Computed values

Compound  Space group  Case  Method  Surface energy σ [J/m^2]
C1 Cd1 N2  R-3m, #166  (11-20) face, 12.3 Å film  HSE06  0.4
La6ZnSi2  Ama2  (010) surface  r2SCAN  0.8
Al1 S1 Si1  R-3m, #166  (0001) face  r2SCAN  0.0
Mo4 Ta1  I4/m, #87  (132) face  r2SCAN  3.2